First-principles data

Q: What does MACE-MPA-0 (machine-learned potential) give for Co3Ag3Cu3In2Pd in P3m1, trigonal?
A: The conventional cell volume (12 atoms) is 200.6 Å³ and the volume per atom is 16.71 Å³.

Task: estimate the PET-OMAD-S (machine-learned potential) result for CuPt-type In0.5Al0.5P.
Answer: unit-cell volume (hexagonal axes, 12 atoms) 273.9 Å³

Q: What does r²SCAN give for Zn5SeS4 in I-4m2?
A: The unit cell volume (20 atoms) is 403.4 Å³.

Q: What does r²SCAN give for BeB2Se4 in I-42m, tetragonal?
A: The unit cell volume is 236.3 Å³, the number of formula units Z is 2 and the volume per atom is 16.88 Å³.

Task: estimate the revPBE result for tin dioxide in P4_2/nmc, tetragonal.
Answer: volume of the unit cell 72.86 Å³ and number of atoms in the cell 6

Q: What does PBEsol give for Hf6InGaN in P3m1, trigonal?
A: The unit cell volume (Z = 1) is 165.1 Å³.

Task: estimate the PBEsol result for GeTiO3 in R-3, rhombohedral.
Answer: unit-cell volume (hexagonal axes) 420.3 Å³ and number of formula units Z 6

Q: What does PBE give for L12 LuPt3?
A: The volume of the conventional unit cell is 68.28 Å³ and the number of atoms in the cell is 4.